Calculated properties

| Formula | Symmetry | Theory | Result |
|---|---|---|---|
| CaNb₂O₃(PO₄)₂ | C2/c | r2SCAN | averaged Ca self-IFC 123 N/m; averaged Nb self-IFC 513 N/m; averaged P self-IFC 980 N/m; averaged O self-IFC 311 N/m |
| MnVP₂O₇ | C2 | r2SCAN+U | averaged Mn self-IFC 123 N/m; averaged V self-IFC 216 N/m; averaged P self-IFC 1005 N/m; averaged O self-IFC 363 N/m |
| Na₅PaS₅ | C2/m | r2SCAN | averaged Na self-IFC 38 N/m; averaged Pa self-IFC 252 N/m; averaged S self-IFC 91 N/m |
| ZnInAlTeSe₃ | P1 | r2SCAN+rVV10 | averaged Zn self-IFC 89 N/m; averaged In self-IFC 139 N/m; averaged Al self-IFC 160 N/m; averaged Te self-IFC 123 N/m; averaged Se self-IFC 123 N/m |